Calculated properties

r2SCAN meta-GGA gives CuPSe (space group Pnma) a 400–700 nm absorption cross section per volume of a sphere in water in the small-particle limit of 9.8 μm²/μm³ and a 700–1350 nm absorption cross section per volume of a sphere in water in the small-particle limit of 5.5 μm²/μm³.
r2SCAN meta-GGA predicts that Sc5SbSe5 (space group C2/m) has a 400–700 nm absorption cross section per volume of a sphere in water in the small-particle limit of 9.0 μm²/μm³ and a 700–1350 nm absorption cross section per volume of a sphere in water in the small-particle limit of 14 μm²/μm³.
r2SCAN meta-GGA predicts that ScPt2Cu (space group P4/mmm) has a 400–700 nm absorption cross section per volume of a sphere in water in the small-particle limit of 9.6 μm²/μm³ and a 700–1350 nm absorption cross section per volume of a sphere in water in the small-particle limit of 1.8 μm²/μm³.
r2SCAN meta-GGA gives Ru (elemental ruthenium) (space group Fmm2) a 400–700 nm absorption cross section per volume of a sphere in water in the small-particle limit of 5.1 μm²/μm³ and a 700–1350 nm absorption cross section per volume of a sphere in water in the small-particle limit of 2.2 μm²/μm³.
r2SCAN meta-GGA predicts that AlPd2La5 (space group I4/mcm) has a 400–700 nm absorption cross section per volume of a sphere in water in the small-particle limit of 23 μm²/μm³ and a 700–1350 nm absorption cross section per volume of a sphere in water in the small-particle limit of 4.3 μm²/μm³.
r2SCAN meta-GGA predicts that Ga3AgY3Ge2 (space group P-62m) has a 400–700 nm absorption cross section per volume of a sphere in water in the small-particle limit of 12 μm²/μm³ and a 700–1350 nm absorption cross section per volume of a sphere in water in the small-particle limit of 4.7 μm²/μm³.
r2SCAN meta-GGA predicts that AuPd2Nb (space group Pmmn) has a 400–700 nm absorption cross section per volume of a sphere in water in the small-particle limit of 10 μm²/μm³ and a 700–1350 nm absorption cross section per volume of a sphere in water in the small-particle limit of 3.0 μm²/μm³.
r2SCAN meta-GGA predicts that InAu5Y4 (space group P4/mmm) has a 400–700 nm absorption cross section per volume of a sphere in water in the small-particle limit of 27 μm²/μm³ and a 700–1350 nm absorption cross section per volume of a sphere in water in the small-particle limit of 5.4 μm²/μm³.